Simulation summary

a learned potential, harmonic, on a structure that the potential relaxed and DFT didn't predicts that monoclinic CuNiCo2O4 (P2/m, monoclinic) has a MLIP ratio of the top to the bottom of the first phonon gap (1 if gapless) of 1, an EZP (ML potential) of 56.9 meV per atom and a MLIP vibrational entropy S_vib at 298 K of 164.8 J/(mol K). a learned potential, harmonic, on a structure that the potential relaxed and DFT didn't predicts that trigonal K2Al2As2O7 (P-3m1, trigonal) has a MLIP ratio of the top to the bottom of the first phonon gap (1 if gapless) of 1.09, an EZP (ML potential) of 71.4 meV per atom and a MLIP vibrational entropy S_vib at 298 K of 276 J/(mol K). PET-MAD, harmonic, on a structure that the potential relaxed and DFT didn't gives monoclinic Zr3ICl2 (C2/m, monoclinic) a MLIP ratio of the top to the bottom of the first phonon gap (1 if gapless) of 1.06, an EZP (ML potential) of 30.3 meV per atom and a MLIP vibrational entropy S_vib at 298 K of 205.2 J/(mol K). a learned potential, harmonic, on a structure that the potential relaxed and DFT didn't gives cubic Na3GdO3 (Pm-3m, cubic) a MLIP ratio of the top to the bottom of the first phonon gap (1 if gapless) of 1, an EZP (ML potential) of 48.2 meV per atom and a MLIP vibrational entropy S_vib at 298 K of 167.3 J/(mol K). a learned potential, harmonic, on a structure that the potential relaxed and DFT didn't predicts that CaLaGe3 (Cmcm) has a MLIP ratio of the top to the bottom of the first phonon gap (1 if gapless) of 1, an EZP (ML potential) of 25.5 meV per atom and a MLIP vibrational entropy S_vib at 298 K of 189.0 J/(mol K). PET-MAD, harmonic (on a structure that the potential relaxed and DFT didn't) predicts that tetragonal BaPtIn (P4/nmm, tetragonal) has a MLIP ratio of the top to the bottom of the first phonon gap (1 if gapless) of 1, an EZP (ML potential) of 16.9 meV per atom, a MLIP vibrational entropy S_vib at 298 K of 144.6 J/(mol K) and a harmonic heat capacity at 298 K by a learned potential of 73.5 J/(mol K). PET-MAD, harmonic (on a structure that the potential relaxed and DFT didn't) predicts that La2Au6Si3 (P-62m) (element: La) has a MLIP ratio of the top to the bottom of the first phonon gap (1 if gapless) of 1.52, an EZP (ML potential) of 25.2 meV per atom, a MLIP vibrational entropy S_vib at 298 K of 461 J/(mol K), a harmonic heat capacity at 298 K by a learned potential of 261 J/(mol K), a MLIP-predicted mean lanthanum phonon frequency of 100 cm-1 and a 1D u_rms (La, 298 K, ML potential) of 0.090 Å. a learned potential, harmonic, on a structure that the potential relaxed and DFT didn't gives GdIrBe2H2 (R-3m) (element: H) a MLIP ratio of the top to the bottom of the first phonon gap (1 if gapless) of 2.37, an EZP (ML potential) of 99.7 meV per atom, a MLIP vibrational entropy S_vib at 298 K of 112.2 J/(mol K), a MLIP-predicted mean hydrogen phonon frequency of 1049 cm-1 and a 1D u_rms (H, 298 K, ML potential) of 0.148 Å. PET-MAD, harmonic (on a structure that the potential relaxed and DFT didn't) gives LiPdH2 (P4/mmm) a MLIP ratio of the top to the bottom of the first phonon gap (1 if gapless) of 1.89, an EZP (ML potential) of 102.4 meV per atom, a MLIP vibrational entropy S_vib at 298 K of 70.8 J/(mol K) and a harmonic heat capacity at 298 K by a learned potential of 64.8 J/(mol K). a learned potential, harmonic, on a structure that the potential relaxed and DFT didn't predicts that RbYTe4 (P4/nbm) (element: Rb) has a MLIP ratio of the top to the bottom of the first phonon gap (1 if gapless) of 1.25, an EZP (ML potential) of 18.9 meV per atom, a MLIP vibrational entropy S_vib at 298 K of 273.6 J/(mol K), a MLIP-predicted mean rubidium phonon frequency of 71 cm-1 and a 1D u_rms (Rb, 298 K, ML potential) of 0.150 Å. a learned potential, harmonic, on a structure that the potential relaxed and DFT didn't predicts that Ca4SnW2O12 (R-3) has a MLIP ratio of the top to the bottom of the first phonon gap (1 if gapless) of 1.11, an EZP (ML potential) of 66.1 meV per atom and a MLIP vibrational entropy S_vib at 298 K of 388 J/(mol K). a learned potential, harmonic, on a structure that the potential relaxed and DFT didn't predicts that orthorhombic YBiF6 (Amm2, orthorhombic) has a MLIP ratio of the top to the bottom of the first phonon gap (1 if gapless) of 1.07, an EZP (ML potential) of 46.6 meV per atom and a MLIP vibrational entropy S_vib at 298 K of 201.6 J/(mol K). a learned potential, harmonic, on a structure that the potential relaxed and DFT didn't predicts that trigonal ordered Zr0.25Ti0.75Ni3 (P-3m1, trigonal) has a MLIP ratio of the top to the bottom of the first phonon gap (1 if gapless) of 1, an EZP (ML potential) of 38.3 meV per atom and a MLIP vibrational entropy S_vib at 298 K of 108.8 J/(mol K). a learned potential, harmonic, on a structure that the potential relaxed and DFT didn't gives monoclinic Te3O5F2 (P21, monoclinic) a MLIP ratio of the top to the bottom of the first phonon gap (1 if gapless) of 1.24, an EZP (ML potential) of 60.0 meV per atom and a MLIP vibrational entropy S_vib at 298 K of 242 J/(mol K). PET-OMat, harmonic, on a structure that the potential relaxed and DFT didn't predicts that rhombohedral Li3MgCo4O8 (R-3m, rhombohedral) has a MLIP ratio of the top to the bottom of the first phonon gap (1 if gapless) of 1, an EZP (ML potential) of 68.9 meV per atom and a MLIP vibrational entropy S_vib at 298 K of 251 J/(mol K). a learned potential, harmonic, on a structure that the potential relaxed and DFT didn't gives orthorhombic Cs2LiBiO4 (Cmc21, orthorhombic) a MLIP ratio of the top to the bottom of the first phonon gap (1 if gapless) of 1.09, an EZP (ML potential) of 46.6 meV per atom and a MLIP vibrational entropy S_vib at 298 K of 262.4 J/(mol K). PET-OMat, harmonic, on a structure that the potential relaxed and DFT didn't predicts that orthorhombic ordered Rb0.2K0.8Cl (Pmmn, orthorhombic) has a MLIP ratio of the top to the bottom of the first phonon gap (1 if gapless) of 1, an EZP (ML potential) of 18.8 meV per atom and a MLIP vibrational entropy S_vib at 298 K of 90.2 J/(mol K). PET-MAD, harmonic (on a structure that the potential relaxed and DFT didn't) gives CaY2Al2 (Cmmm) (element: Ca) a MLIP ratio of the top to the bottom of the first phonon gap (1 if gapless) of 1.08, an EZP (ML potential) of 31.2 meV per atom, a MLIP vibrational entropy S_vib at 298 K of 168.5 J/(mol K), a harmonic heat capacity at 298 K by a learned potential of 117.0 J/(mol K), a MLIP-predicted mean calcium phonon frequency of 131 cm-1 and a 1D u_rms (Ca, 298 K, ML potential) of 0.119 Å. PET-MAD, harmonic (on a structure that the potential relaxed and DFT didn't) predicts that tetragonal Li2BaCl4 (I-42m, tetragonal) has a MLIP ratio of the top to the bottom of the first phonon gap (1 if gapless) of 1, an EZP (ML potential) of 30.1 meV per atom, a MLIP vibrational entropy S_vib at 298 K of 250.6 J/(mol K) and a harmonic heat capacity at 298 K by a learned potential of 163.8 J/(mol K). a learned potential, harmonic, on a structure that the potential relaxed and DFT didn't gives triclinic Be6B2O9 (P1, triclinic) a MLIP ratio of the top to the bottom of the first phonon gap (1 if gapless) of 1, an EZP (ML potential) of 124.9 meV per atom and a MLIP vibrational entropy S_vib at 298 K of 109 J/(mol K). a learned potential, harmonic, on a structure that the potential relaxed and DFT didn't gives monoclinic Cu2PtCl6 (C2/m, monoclinic) a MLIP ratio of the top to the bottom of the first phonon gap (1 if gapless) of 1.11, an EZP (ML potential) of 35.0 meV per atom and a MLIP vibrational entropy S_vib at 298 K of 306.9 J/(mol K). a learned potential, harmonic, on a structure that the potential relaxed and DFT didn't gives trigonal EuB2O3F2 (P31m, trigonal) a MLIP ratio of the top to the bottom of the first phonon gap (1 if gapless) of 1.09, an EZP (ML potential) of 100.7 meV per atom and a MLIP vibrational entropy S_vib at 298 K of 121.6 J/(mol K). a learned potential, harmonic, on a structure that the potential relaxed and DFT didn't predicts that tetragonal SrTcRhSi2 (P4/nmm, tetragonal) has a MLIP ratio of the top to the bottom of the first phonon gap (1 if gapless) of 1.34, an EZP (ML potential) of 40.6 meV per atom and a MLIP vibrational entropy S_vib at 298 K of 142.0 J/(mol K). PET-OMAD, harmonic (on a structure that the potential relaxed and DFT didn't) predicts that Mo3Ir (Pm-3n) has a MLIP ratio of the top to the bottom of the first phonon gap (1 if gapless) of 1, an EZP (ML potential) of 28.1 meV per atom, a MLIP vibrational entropy S_vib at 298 K of 142.4 J/(mol K) and a harmonic heat capacity at 298 K by a learned potential of 94.8 J/(mol K).